Simulation summary

Compound  Symmetry  Method  Result
Ba3O6Te  R-3  r2SCAN meta-GGA  bulk over shear modulus 4.32; longitudinal sound speed 4.53 km/s; transverse sound speed 1.91 km/s; mean sound speed 2.16 km/s; Debye temperature 249 K; minimum lattice thermal conductivity 0.70 W/(m K)
Fe2GaRh5  Pbam  r2SCAN meta-GGA  net magnetic moment 1.21 μB per atom
PdSc6Zn5  Cmmm  r2SCAN meta-GGA  mean Bader charge (Sc) 1.48 e; mean Bader charge (Pd) -1.99 e; mean Bader charge (Zn) -1.38 e
Bi3CoNi2O8(1 0 0) slab  Pmc21  r2SCAN meta-GGA  surface energy 0.59 J/m²